DFT results

PBEsol predicts that MgF2 (I41/amd) has a net spin moment of 0.00 μB/atom.